LaYGa2O6 in Pmc21, No. 26 was studied in r²SCAN shifted to the HSE06 gap, where its direct optical absorption onset E_onset at 1 μm⁻¹ equals 5.66 eV, its calculated energy difference ΔE (absorption onset minus band gap) equals 0.22 eV, its direct optical absorption onset E_onset at 10 μm⁻¹ equals 6.18 eV, its coefficient of direct absorption for 589 nm light equals 0.00 per μm and its η_max of an ideal 0.5 μm thick solar cell (direct transitions only) equals 0.0 %.
GdScH2Cl4 in P-6m2, No. 187 was studied in r²SCAN+rVV10 shifted to the HSE06 gap, where its direct optical absorption onset E_onset at 1 μm⁻¹ equals 4.21 eV, its calculated energy difference ΔE (absorption onset minus band gap) equals 0.00 eV, its direct optical absorption onset E_onset at 10 μm⁻¹ equals 4.22 eV, its coefficient of direct absorption for 589 nm light equals 0.00 per μm and its η_max of an ideal 0.5 μm thick solar cell (direct transitions only) equals 0.0 %.